Calculated properties

* CuHg2AlS4 (I-4), S vacancy: r²SCAN with HSE06 band edges (remark: further charges may be stable) (+2/0) charge transition level above the VBM 0.46 eV, (+2/0) charge transition level below the CBM 0.87 eV